formula, symmetry, theory, remark, result
silver(I) orthoborate, No. 155, r²SCAN, -, "cell volume V (hexagonal axes, 21 atoms) 280.6 Å³"
A15 V3Pd, Pm-3n, MACE-MPA-0 (machine-learned potential), -, unit cell volume (8 atoms) 110.3 Å³
NiAs-type SnCu, -, r²SCAN, -, unit cell volume 74.58 Å³; number of formula units Z 2
ZrSnS2Se2, Cm, HSE06+D3(BJ), -, cell volume V 278.5 Å³; number of formula units Z 2
MgCdS₂ (magnesium cadmium sulfide), No. 122, r²SCAN, -, cell volume V (16 atoms) 383.4 Å³
Sr2Pb, Pnma, r²SCAN, -, unit cell volume 469.4 Å³; number of formula units Z 4
Hf₃CN, No. 160, GGA-PBEsol, -, unit cell volume (hexagonal axes) 211.3 Å³; number of atoms in the cell 15
intermetallic CrNi₅, No. 65, HSEsol, doubtful: the cell isn't fully relaxed, unit cell volume (Z = 2) 133.0 Å³
ZrS2, P63mc, HSE06+D3, -, cell volume (Z = 2) 140.8 Å³
HfZrMo2N4, R3m, GGA-PBEsol, -, cell volume V (hexagonal axes) 257.0 Å³; number of formula units Z 3
Sr₃Sn₄S₇ (strontium tin sulfide), No. 8, r2SCAN+rVV10, -, volume of the conventional unit cell 733.0 Å³; number of formula units Z 2
B2 ScRh, Pm-3m, r²SCAN, -, unit cell volume (2 atoms) 33.10 Å³
intermetallic Mg₄HfPt₅, No. 123, r²SCAN, -, unit-cell volume (Z = 1) 161.3 Å³
Mn₂NiO₃ (manganese nickel oxide), No. 164, GGA-PBEsol, -, unit cell volume 59.06 Å³; number of atoms in the cell 6; volume per atom 9.843 Å³
Ca4BiTe2Br, Cmme, PET-OMat-S+D3(BJ) (machine-learned potential), -, unit cell volume 994.0 Å³; number of formula units Z 4; volume per atom 31.06 Å³
TaW₂MoP₄ (tantalum tungsten molybdenum phosphide), No. 8, PET-OMAD-S (machine-learned potential), -, unit cell volume 231.6 Å³; number of atoms in the cell 16
intermetallic CeSc₂In₃, No. 123, GGA-PBEsol, -, cell volume V 136.4 Å³; number of formula units Z 1
lithium hydride, No. 225, r²SCAN, -, unit-cell volume (8 atoms) 65.48 Å³
S₂As₂O₉, No. 14, rVV10, -, unit cell volume 721.7 Å³; number of atoms in the cell 52; volume per atom 13.88 Å³
intermetallic Co₂PtNi₂, No. 160, GGA-PBEsol, -, unit cell volume (hexagonal axes) 174.3 Å³; number of formula units Z 3
NbRuSb half-Heusler, -, DFT-LDA, -, volume of the unit cell (Z = 4) 224.0 Å³
CoSnO3, R-3, GGA-PBEsol, -, volume of the conventional unit cell (hexagonal axes) 336.0 Å³; number of atoms in the cell 30
intermetallic ZrAuIn, No. 216, r²SCAN, -, unit cell volume (12 atoms) 270.5 Å³
intermetallic NbCu₄, No. 87, HSE, -, unit cell volume (Z = 2) 130.9 Å³
In2HSe3I, Cm, r2SCAN+rVV10, -, unit cell volume 747.6 Å³; number of formula units Z 4
intermetallic Pd₂AgHg, No. 47, r²SCAN, -, volume of the conventional unit cell (Z = 1) 67.12 Å³; volume per atom 16.78 Å³
YGaH6, R-3m, GGA-PBEsol, -, "conventional cell volume (hexagonal axes, Z = 3) 199.0 Å³; volume per atom 8.290 Å³"
Ta4CN3, Fmm2, r²SCAN, -, unit-cell volume 349.4 Å³; number of atoms in the cell 32
Sr5Cu2O8, P4/mnc, r2SCANh, -, unit-cell volume (30 atoms) 513.9 Å³
tristrontium tellurate, No. 148, r²SCAN, -, "unit-cell volume (hexagonal axes, Z = 6) 973.8 Å³; volume per atom 16.23 Å³"
silver metaborate, No. 122, r2SCAN+rVV10, -, unit cell volume 146.2 Å³; number of formula units Z 4
MgMn₄Te₅ (magnesium manganese telluride), No. 139, r2SCAN+rVV10, -, unit cell volume 564.8 Å³; number of formula units Z 2